compound  space group  system  method  remark  result
Sn2GeF6  P-1  -  r2SCAN meta-GGA  -  field gradient Vzz (Ge) -17.4 ×10²¹ V/m²; field gradient's asymmetry (Ge) 0.19; quadrupole coupling size (Ge) 82.4 MHz; highest NQR line (Ge) 13.7 MHz
ScTeI7  P-1, #2  -  r2SCAN+rVV10  -  formation energy -0.7 eV per atom
Cu5ZrSc4  P4/mmm, #123  -  r2SCAN meta-GGA  -  log moment slope with log volume 0.01; hydrostatic bulk modulus 101 GPa
IrPTe  Pbca, #61  H_{i}, under the most favorable growth conditions for the defect  r2SCAN with HSE06 band edges  -  formation energy with Fermi level at valence band top (charge +1) 1.01 eV; formation energy with Fermi level at valence band top (charge -1) 3.32 eV
AuCuBa  P-6m2, #187  -  r2SCAN meta-GGA  metallic, and in good metals electrons carry most of the heat  electronic thermal conductivity by Wiedemann Franz at 300 K 48 W/(m K); bulk over shear modulus 2.41; longitudinal sound speed 3.06 km/s; transverse sound speed 1.58 km/s; mean sound speed 1.77 km/s; Debye temperature 177 K; minimum lattice thermal conductivity 0.39 W/(m K)
VHf2S6  R-3, #148  (0001) biaxial strain, ε = +3%  r2SCAN+D3(BJ)  -  density of states within about 0.2 eV of the Fermi level 0.408 states/eV per atom; spin polarisation near the Fermi level 86.51 %; largest spin moment on one atom 1.282 μB
W5Ta  Cmmm, #65  -  r2SCAN meta-GGA  -  formation energy -0.1 eV per atom
Rb2HgTeSe  P21/m  -  r2SCAN+rVV10  -  field gradient Vzz (Te) 31.9 ×10²¹ V/m²; field gradient's asymmetry (Te) 0.96; field gradient Vzz (Se) 35.1 ×10²¹ V/m²; field gradient's asymmetry (Se) 0.32
L21 AlHfCu2(3 3 1) surface  -  -  r2SCAN meta-GGA  -  work function 4.1 eV
CH6CaN2O10Re2  P-1  -  r2SCAN+rVV10  -  elastic constant (C44) 15.3 GPa; elastic constant (C55) 14.1 GPa; elastic constant (C66) 13.4 GPa; elastic constant (C14) 3.5 GPa; elastic constant (C15) 3.4 GPa; elastic constant (C16) 4.0 GPa
ReTi2Hf  Immm, #71  -  MACE-MPA-0 (machine-learned potential)  without LO-TO splitting  highest zone-center phonon 263 cm⁻¹
Zr2CuAuGa2  P3m1  -  r2SCAN meta-GGA  -  resistivity times mean free path along worst axis 45.5 ×10⁻¹⁶ Ω m²
amorphous Ta2O5-Al2O3-ZrO2 (molar ratio 58.6:13.8:27.6)  -  -  r2SCAN+rVV10  a learned potential made the glass; this method failed its lab check; its conductivities tend to be low  Allen-Feldman thermal conductivity at 300 K 0.758 W/(m K); thermal diffusivity at 300 K 0.327 mm²/s
SnPb3S4  C2/c, #15  -0.5% uniaxial strain parallel to [001]  HSE03  -  calculated band gap 0.3 eV
monolayer tungsten disulfide stacked on monolayer hafnium trisulfide  -  -  r2SCAN+rVV10 with HSE06 band edges  this method failed a lab check: barrier for holes  hole barrier from the lower sheet into the upper -0.693 eV
ordered AgCl0.5Br0.5  I-42d, #122  I_{Cl}, substituted fraction x = 1/8  DFT (PBEsol)  -  substitution energy 0.1 eV
AlGa3In4As8  P-4m2, #115  -  PET-OMat-S (machine-learned potential)  without LO-TO splitting  highest zone-center phonon 343 cm⁻¹
HfPbLi2F8  I-4, #82  -  r2SCAN meta-GGA  -  electron mass (in the ab plane) 2.8 m_e; electron mass (along c) 6.2 m_e
α-BeCl2  Ibam  Al on Be's site, in the growth that favours it most  r2SCAN+rVV10 with HSE06 band edges  -  formation energy with Fermi level at valence band top (charge +1) -2.67 eV; formation energy with Fermi level at valence band top (charge 0) 2.18 eV; formation energy with Fermi level at valence band top (charge -1) 7.86 eV; formation energy with Fermi level at valence band top (charge -2) 14.68 eV; formation energy with Fermi level at valence band top (charge -3) 23.13 eV
C3H9Al3NO14P3  Cc  -  r2SCAN+rVV10  -  hole mass (along c) 7.9 m_e; hole mass (along b) 39 m_e
bixbyite In2O3  Ia-3  Al on In's site next to Mg on In's site  r2SCAN meta-GGA  -  binding energy (positive if they attract) (Al_In(0) + Mg_In(0) → Al_In–Mg_In(0)) 0.10 eV; binding energy (positive if they attract) (Al_In(0) + Mg_In(-1) → Al_In–Mg_In(-1)) -0.06 eV
Ni6PtCo2Fe3  P3m1, #156  -  MACE-MPA-0 (machine-learned potential)  -  shear modulus (Hill average) 78.18 GPa; Young's modulus (Hill average) 205.1 GPa; elastic constant C11 318.9 GPa; elastic constant C12 129.3 GPa; elastic constant C13 103.3 GPa; elastic constant C33 323.3 GPa
CH2N5Rb  Pnma, #62  -  r2SCAN+rVV10  -  electron effective mass 9.40 electron masses
Ga2CoGeO6  C2/c, #15  -  r2SCAN+U  -  calculated band gap 1.8 eV